{"formula": "HfZrCo4B4", "sg": "P4/mmm", "xc": "r²SCAN", "unscreened plasma energy of free electrons [eV]": 5.74, "least unscreened plasma energy over polarisations [eV]": 4.69, "lowest plasmon [eV]": 19.94, "plasmonic quality −ε1/ε2 at 633 nm": 0.01, "sunlight absorbed by an opaque piece [%]": 40, "daylight through a 10 nm film [%]": 22}
{"formula": "AgCu8Se6", "sg": "R-3", "xc": "r²SCAN", "unscreened plasma energy of free electrons [eV]": 2.47, "least unscreened plasma energy over polarisations [eV]": 1.57, "lowest plasmon [eV]": 16.29, "sunlight absorbed by an opaque piece [%]": 67, "daylight through a 10 nm film [%]": 62, "width of hyperbolic range [eV]": 0.00}
{"formula": "Nb6Ir7Al16", "sg": "Fm-3m", "xc": "r²SCAN", "unscreened plasma energy of free electrons [eV]": 3.01, "lowest plasmon [eV]": 20.48, "sunlight absorbed by an opaque piece [%]": 47, "daylight through a 10 nm film [%]": 18, "mean interband ε2 from 800 to 2500 nm": 27}
{"formula": "RhAl7", "sg": "Fm-3m", "xc": "r²SCAN", "unscreened plasma energy of free electrons [eV]": 6.70, "lowest plasmon [eV]": 16.94, "plasmonic quality −ε1/ε2 at 633 nm": 0.55, "sunlight absorbed by an opaque piece [%]": 25, "daylight through a 10 nm film [%]": 12, "mean interband ε2 from 800 to 2500 nm": 76}